Simulation summary

TaMoAuPt (Pmmm) by hybrid DFT (HSE06) → unit cell volume (Z = 1) 63.89 Å³
ZrCl3 (C2/m) by r²SCAN+rVV10 → conventional cell volume (Z = 4) 407.5 Å³, volume per atom 25.47 Å³
Cd8S2Te5Se (P1) by SevenNet-l3i5 (machine-learned potential) → volume of the unit cell (16 atoms) 525.0 Å³
CdMgTe2 (Pmn21) by SevenNet-0+D3(BJ) (machine-learned potential) → unit-cell volume 270.7 Å³, number of formula units Z 2